Calculations on MnNbN (P4/nmm) (double counting: following, bands: pbesol, kelvin: 600) with PBEsol+DMFT at 600 K yield a smaller of the magnetic-ion shares of the valence and conduction band edge states in DMFT, taken as 0 when no gap exists or a wide band sets it of 0.00 %.
With PBEsol+DMFT at 600 K with a fixed double counting, we obtain for LiNi<sub>2</sub>Pd<sub>9</sub>Te<sub>2</sub> (P4/mmm) (double counting: fixed, bands: pbesol, kelvin: 600) a smaller of the magnetic-ion shares of the valence and conduction band edge states in DMFT, taken as 0 when no gap exists or a wide band sets it of 0.00 %.